r²SCAN predicts that SnTi₃ in Pm3̄m, No. 221 has a formation energy per atom of -0.30 eV atom⁻¹.
r²SCAN predicts that Ca₂Fe₂Ge₂N in C2/m, No. 12 has a formation energy per atom of -0.59 eV atom⁻¹.
r²SCAN gives Ag2SnTe2Se in Cc a formation energy per atom of -0.19 eV atom⁻¹.
rev-vdW-DF2 predicts that HOTm in Pnma, No. 62 has a formation energy per atom of -2.45 eV atom⁻¹.
r2SCAN+rVV10 gives Hf₂MoO₆ in P2₁/c, No. 14 a formation energy per atom of -3.25 eV atom⁻¹.
r²SCAN predicts that Al₄O₇Zn in C2/c, No. 15 has a formation energy per atom of -2.98 eV atom⁻¹.
r²SCAN gives B₃Cd₅FO₉ in Cm, No. 8 a formation energy per atom of -1.97 eV atom⁻¹.
MACE-MPA-0 (machine-learned potential) predicts that MgSn2As2 in R-3m has a formation energy per atom of -0.22 eV atom⁻¹.
PBEsol+D3(BJ)-ATM gives GaPd₂Sc₃Zn₃ in P6̄, No. 174 a formation energy per atom of -0.66 eV atom⁻¹.
r2SCAN+rVV10 gives C₁₅H₁₁AsOS₂ in Cc, No. 9 a formation energy per atom of 0.04 eV atom⁻¹.
r2SCAN+rVV10 predicts that C₁₆H₁₆Se₂ in P2₁/c, No. 14 has a formation energy per atom of 0.00 eV atom⁻¹.
r2SCAN+rVV10 gives AgCl₆RbRh in P312, No. 149 a formation energy per atom of -1.08 eV atom⁻¹.
r²SCAN predicts that Ni₄P₄VZr₄ in I4/m, No. 87 has a formation energy per atom of -1.10 eV atom⁻¹.
r2SCAN+U+rVV10 gives CuRe2O8 in P-1 a formation energy per atom of -1.58 eV atom⁻¹.
HSE06+D3 gives HInO₅Se in P2₁/c, No. 14 a formation energy per atom of -1.08 eV atom⁻¹.
r²SCAN gives Ag₄Pb₂S₃Se₃ in Cm, No. 8 (periodic 2/2 multilayer) a formation energy per atom of -0.17 eV atom⁻¹.
r²SCAN gives Cr₂VW in Cmmm, No. 65 a formation energy per atom of 0.12 eV atom⁻¹.
PET-MAD-S 1.6 (machine-learned potential) gives CuPtTi in P4/nmm, No. 129 a formation energy per atom of -0.60 eV atom⁻¹.
r²SCAN gives GdIrAl2 in Cmcm a formation energy per atom of -0.89 eV atom⁻¹.
r2SCAN+rVV10 gives AgBa₂Bi in P4/mmm, No. 123 a formation energy per atom of -0.71 eV atom⁻¹.
r²SCAN gives O₃SiSr in P2₁2₁2₁, No. 19 a formation energy per atom of -3.23 eV atom⁻¹. As measured, O3SiSr (C2/c) has a formation enthalpy of -390.09 kcal/mol (298 K).
DFT-LDA predicts that Ga₂S₃SeZn in Cm, No. 8 has a formation energy per atom of -0.81 eV atom⁻¹.
SG4 predicts that AuCa₄Ga in P4/mmm, No. 123 has a formation energy per atom of -0.40 eV atom⁻¹.
r2SCAN+rVV10 gives CNTa₄ in P3̄m1, No. 164 a formation energy per atom of -0.85 eV atom⁻¹.